Calculated properties

When a (11-21)-oriented hexagonal NV2 surface (N-terminated, with 3 V beneath and, on the other side, terminated by 3 V, with 2 N beneath) is calculated with r²SCAN, the γ_avg is 2.47 J m-2 and the mean tensile surface stress averaged over in-plane directions is 1.1 N/m.
When Co2F7Li4O (Pc) is calculated with r2SCAN+U, the O atomic magnetic moment μ(O) is 0.38 μ_B.
We ran r²SCAN on InN4Sc2Y (I4/mmm) (ε_[110] = +1%, uniaxial) and found that its E(ε) − E(0) is 1.123 meV/atom and its uniaxial stress (tension positive) is 3.039 GPa.
When GeKRbSSe2 (C2/m) is calculated with r2SCAN+rVV10 shifted to the HSE06 gap, the photon energy hν at the 1 per micron onset of direct absorption is 3.21 eV, the calculated blueshift of the absorption onset from the bandgap is 0.45 eV, the photon energy hν at the 10 per micron onset of direct absorption is 3.80 eV, the coefficient of direct absorption for 589 nm light is 0.00 per μm and the photovoltaic efficiency limit of a 0.5 μm film from direct optical transitions is 2.6 %.
We ran r²SCAN on CaHg2TeO6 (R-3) and found that its principal component of the electric field gradient at the oxygen site is 10.4 ×10²¹ V/m², its asymmetry parameter of the electric field gradient at O is 0.71, its absolute value of eQV_zz/h at the oxygen nucleus is 6.44 MHz and its highest-frequency O NQR line is 1.79 MHz.
We ran r2SCAN+U on SrCaVF6 (P-31c) and found that its phonon free energy at 50 K is 45 meV/atom, its phonon free energy at 100 K is 42 meV/atom, its phonon free energy at 200 K is 29 meV/atom, its phonon free energy at 298 K is 5 meV/atom, its phonon free energy at 600 K is -106 meV/atom and its phonon free energy at 1000 K is -311 meV/atom.
We ran r2SCAN + spin-orbit coupling on MnO6RhSn (P4_2nm) and found that its μ_orb of Mn (spins ∥ c) is -0.017 μ_B, its μ_orb of Rh (spins ∥ c) is 0.057 μ_B, its μ_orb of Mn (spins ∥ a) is -0.016 μ_B and its μ_orb of Rh (spins ∥ a) is 0.048 μ_B.
We ran r2SCAN+rVV10 on Fr2O3Po (P-3) and found that its energy above the ground-state hull is 0.0 meV/atom, its theoretical density is 7.07 g/cm^3 and its heat of formation with spin-orbit effects included is -1.336 eV/atom.
We ran DD-RSH-CAM on Li on Cd's site in CdInSbTe (R3m) and found that its acceptor ionization energy (0/−) is 0.03 eV and its trap depth Ec − Et (0/−) is 0.95 eV.
When C_{O}–La_{Hf} in monoclinic HfO2 is calculated with HSE06, the complex binding energy for C_{O}^4+ + La_{Hf}^- → (C_{O}-La_{Hf})^3+ (isolated defects minus complex) is 1.76 eV, the complex binding energy for C_{O}^3+ + La_{Hf}^- → (C_{O}-La_{Hf})^2+ (isolated defects minus complex) is 1.34 eV, the complex binding energy for C_{O}^+ + La_{Hf}^- → (C_{O}-La_{Hf})^0 (isolated defects minus complex) is 0.96 eV, the complex binding energy for C_{O}^0 + La_{Hf}^- → (C_{O}-La_{Hf})^- (isolated defects minus complex) is 0.81 eV, the complex binding energy for C_{O}^- + La_{Hf}^- → (C_{O}-La_{Hf})^2- (isolated defects minus complex) is -0.01 eV and the complex binding energy for C_{O}^2- + La_{Hf}^- → (C_{O}-La_{Hf})^3- (isolated defects minus complex) is -0.91 eV.
We ran optB88-vdW on AlGaMn6N2 (Fm-3m) and found that its cell volume per atom is 10.7 Å3/atom.
We ran r²SCAN on Au2CaMgZn2 (P-3m1) and found that its bare Drude plasma energy is 6.57 eV, its lowest unscreened intraband plasma energy over electric-field directions is 5.56 eV, its lowest plasmon frequency is 8.64 eV, its −ε′/ε″ (633 nm) is 1.0, its solar-weighted absorptance of an optically thick sample is 29 % and its VLT (10 nm film) is 40 %.